Calculated properties

PBEsol+DMFT run on CuV (Pm-3m, No. 221) finished: γ = 7.782 mJ/(mol K²)
r²SCAN run on ZnMgSr3 (Cmcm, No. 63) finished: E_hull = 59 meV/atom, cohesive energy per atom = 1.77 eV/atom, DOS(E_F) = 0.80 per eV per atom, bare Sommerfeld coefficient = 9.40 mJ/(mol K²), density ρ = 3.12 g/cm3
PBEsol+DMFT run on Ru2BaGeP (I4mm, No. 107) finished: γ = 5.500 mJ/(mol K²)
r²SCAN run on Na2CS3 (C2/c, No. 15) finished: constant-volume heat capacity (Cv, 50 K) = 44.4 J/(mol K), constant-volume heat capacity (Cv, 100 K) = 81.0 J/(mol K), constant-volume heat capacity (Cv, 200 K) = 110.4 J/(mol K), constant-volume heat capacity (Cv, 298 K) = 124.2 J/(mol K), constant-volume heat capacity (Cv, 600 K) = 141.0 J/(mol K), constant-volume heat capacity (Cv, 1000 K) = 146.4 J/(mol K)